Calculated properties

Compound, Symmetry, System, Theory, Remark, Result
SrCaIr2O6, C2/m, 2 + 2 superlattice, HSEsol, -, density of states within about 0.4 eV of the Fermi level 0.110 states/eV per atom; spin polarisation near the Fermi level -92.95 %; largest spin moment on one atom 0.555 μB
orthorhombic Al2As2GaN, No. 44, -, LDA, -, density of states within about 0.4 eV of the Fermi level 0.045 states/eV per atom
trigonal Se3V2, No. 163, in the Cr2Se3 lattice, MS1, -, density of states within about 0.4 eV of the Fermi level 0.338 states/eV per atom; spin polarisation near the Fermi level 96.78 %; largest spin moment on one atom 2.060 μB
tetragonal Al2B2Fe, No. 127, "neutral Al antisite on the Fe site, supercell size: 40 atoms", HSE06, -, density of states within about 0.4 eV of the Fermi level 0.182 states/eV per atom; spin polarisation near the Fermi level -15.72 %; net spin moment of the cell 7.257 μB; largest spin moment on one atom 1.706 μB
cubic CMgTi3, No. 221, "neutral missing C atom, supercell size: 40 atoms", HSE06, -, density of states within about 0.4 eV of the Fermi level 0.541 states/eV per atom
tetragonal PPd8Zn2, No. 123, "neutral missing P atom, supercell size: 44 atoms", PBEsol, -, density of states within about 0.4 eV of the Fermi level 0.748 states/eV per atom
hexagonal NbSe2 (niobium diselenide), No. 194, "Sn-for-Nb substitution (site 2 of 2), sublattice concentration 1/12", GFN1-xTB (tight binding), doubtful: it relaxed to a cell whose proportions differ from the given one's by over 8%, density of states within about 0.4 eV of the Fermi level 1.010 states/eV per atom
trigonal Hg2Mg4STe5, No. 156, under 2 GPa, HSE06, -, density of states within about 0.4 eV of the Fermi level 0.158 states/eV per atom
hexagonal Cu2LaNi3, No. 191, "neutral missing La atom, supercell size: 36 atoms", r2SCAN, -, density of states within about 0.4 eV of the Fermi level 0.803 states/eV per atom
tetragonal InLa2Pd3Sn4, No. 115, "neutral missing Sn atom (site 2 of 3), supercell size: 30 atoms", HSE06, -, density of states within about 0.4 eV of the Fermi level 0.368 states/eV per atom
Sc3ZnN, Pm-3m, -, rSCAN, -, density of states within about 0.4 eV of the Fermi level 0.701 states/eV per atom
rock-salt scandium phosphide, No. 225, "Te-for-P substitution, sublattice concentration 1/27", HISS, -, density of states within about 0.4 eV of the Fermi level 0.077 states/eV per atom
monoclinic Ge4Ni5Pd3, No. 6, -, HSE06, -, density of states within about 0.4 eV of the Fermi level 0.340 states/eV per atom
tetragonal Al5CoY, No. 123, "neutral missing Y atom, supercell size: 28 atoms", r2SCAN, -, density of states within about 0.4 eV of the Fermi level 0.345 states/eV per atom
trigonal HfS2SnTe2, No. 156, "neutral missing Sn atom (next to 6 S), supercell size: 36 atoms", rev-vdW-DF2, -, density of states within about 0.4 eV of the Fermi level 0.616 states/eV per atom
hexagonal Pd2ZnZr, No. 194, -, LDA, -, density of states within about 0.4 eV of the Fermi level 0.555 states/eV per atom